r²SCAN predicts that MoPt8 (I4/mmm) (remark: metallic, and in good metals electrons carry most of the heat) has a bulk over shear modulus of 3.24, a longitudinal sound speed of 4.41 km/s, a transverse sound speed of 2.06 km/s, a mean sound speed of 2.32 km/s, a Debye temperature of 279 K and a minimum lattice thermal conductivity of 0.77 W/(m K).
r²SCAN gives intermetallic MoCo2Ir (Cmcm, no. 63) (remark: metallic, and in good metals electrons carry most of the heat) a bulk over shear modulus of 1.94, a longitudinal sound speed of 5.79 km/s, a transverse sound speed of 3.20 km/s, a mean sound speed of 3.57 km/s, a Debye temperature of 456 K and a minimum lattice thermal conductivity of 1.3 W/(m K).